First-principles data

Co(NO$_{3}$)$_{2}$·2H$_{2}$O [P2$_{1}$/c] | PBEsol+DMFT at 600 K with no U on the anions, paramagnetic, at long wavelengths | long-wavelength index of refraction from dynamical mean-field theory 1.75